Simulation summary

AuSn in Fm$\bar{3}$m, #225 was studied in HSE06, where its unit cell volume equals 185.4 Å³, its number of formula units Z equals 4 and its volume per atom equals 23.18 Å³.
Al$_{3}$In$_{3}$N$_{5}$P in P3m1, #156 was studied in PBEsol, where its cell volume V equals 169.6 Å³, its number of formula units Z equals 1 and its volume per atom equals 14.13 Å³.